Calculated properties

Compound & Symmetry & Method & Local magnetic moment on Tb excluding 4f moments [μ_B] & Local magnetic moment on Fe excluding 4f moments [μ_B] \\
\hline
Zn$_{20}$Fe$_2$Tb & No. 227 & r2SCAN & -0.16 & 1.90 \\